DFT results

| compound | symmetry | method | remark | result |
|---|---|---|---|---|
| tetragonal FeI<sub>4</sub> | No. 121 | SOGGA11 | another spin order may be lower | magnetic moment 4.0 μB/formula unit |
| triclinic copper metavanadate | No. 2 | PBE+rVV10L | - | total spin moment 1.00 μB/formula unit |
| tetragonal Sr<sub>2</sub>NiTeO<sub>6</sub> | No. 87 | PBEsol | other calculations of this phase find no net moment | total magnetization 2.00 μB per formula unit |
| monoclinic Rb<sub>3</sub>Sr<sub>2</sub>NpO<sub>6</sub> | No. 12 | r²SCAN | - | total magnetic moment per formula unit 2.00 μ_B |